DFT results

* NaCrTe2 (P63/mmc): r²SCAN unit-cell volume (8 atoms) 214.2 Å³
* SnZrHf2O8 (Pmmm): PBEsol unit-cell volume 149.1 Å³, number of formula units Z 1
* InScN2 (R-3m): PBEsol cell volume (hexagonal axes, 12 atoms) 143.9 Å³, volume per atom 11.99 Å³
* YAl2Ga2 (I4/mmm): MACE-MPA-0 (machine-learned potential) cell volume 195.4 Å³, number of atoms in the cell 10, volume per atom 19.54 Å³
* L10 NiCu (P4/mmm): optB88-vdW unit cell volume (2 atoms) 22.55 Å³, volume per atom 11.28 Å³
* VW3C4 (Pmm2): BEEF-vdW cell volume (Z = 1) 82.18 Å³
* Zn3SnSe2Te2 (Amm2): PBEsol unit cell volume 426.5 Å³, number of atoms in the cell 16, volume per atom 26.66 Å³
* MgNb2Si (Pbcm): r²SCAN unit cell volume (Z = 20) 1458 Å³, volume per atom 18.22 Å³
* AcB6 (Cmmm): r²SCAN cell volume 196.7 Å³, number of atoms in the cell 14
* BiAuCa2 (Fm-3m): r2SCAN+rVV10 cell volume V 426.7 Å³, number of atoms in the cell 16
* M-fergusonite lutetium niobate: r2SCAN+rVV10 unit cell volume 281.5 Å³, number of atoms in the cell 24
* Ge3Si3C2 (Pmm2): rSCAN unit cell volume 126.8 Å³, number of formula units Z 1, volume per atom 15.85 Å³
* tungsten dioxide (Fm-3m): PET-OMAD-S (machine-learned potential) unit cell volume 116.7 Å³, number of atoms in the cell 12, volume per atom 9.726 Å³
* gypsum (CaSO4·2H2O): r²SCAN volume of the unit cell 491.5 Å³, number of formula units Z 4
* hR24-WB3 (R-3m): optB88-vdW unit cell volume (hexagonal axes, Z = 6) 222.9 Å³
* Au3Na2RbTe3 (R-3c): r²SCAN volume of the conventional unit cell (hexagonal axes, 54 atoms) 1709 Å³
* Al3Ga2Sc (C2/c): r²SCAN unit cell volume (Z = 4) 407.0 Å³
* Ga4Mg4Sr3 (Immm): r²SCAN unit cell volume 567.4 Å³, number of atoms in the cell 22
* strontium selenogallate (Cccm): HSE06+D3 cell volume V (Z = 4) 712.6 Å³, volume per atom 25.45 Å³
* Ti5Ga4 (P63/mcm): MACE-MPA-0 (machine-learned potential) unit cell volume 289.2 Å³, number of formula units Z 2
* PdNi8Mo2 (C2/m): r²SCAN unit cell volume (22 atoms) 259.8 Å³
* CuSe (Pmmn): r2SCAN+D3(BJ) volume of the unit cell (4 atoms) 71.45 Å³
* Zn2TeS (P3m1): r2SCAN+rVV10 unit cell volume 94.48 Å³, number of atoms in the cell 4
* yttrium hexaboride (Pm-3m): AM05 cell volume 67.78 Å³, number of atoms in the cell 7
* Ru2Ti4CN (P-3m1): PBE cell volume V (Z = 1) 100.3 Å³
* Pb8SSe7 (P-6m2): PET-OMat-S (machine-learned potential) unit cell volume (16 atoms) 581.9 Å³
* zirconium monotelluride (P4/nmm): r2SCAN+D4 unit cell volume (Z = 2) 102.6 Å³
* CrIrAl2 (Fm-3m): r²SCAN cell volume (Z = 4) 220.0 Å³
* YMO (P2_1/c): r2SCAN+U conventional cell volume (20 atoms) 253.2 Å³
* barium selenide (R3m): r²SCAN volume of the unit cell (hexagonal axes) 439.7 Å³, number of formula units Z 6, volume per atom 36.64 Å³
* Li4PdCd (Cmcm): r²SCAN volume of the conventional unit cell (Z = 4) 378.2 Å³
* InSiSe3 (R-3): r2SCAN+rVV10 unit cell volume (hexagonal axes) 748.8 Å³, number of formula units Z 6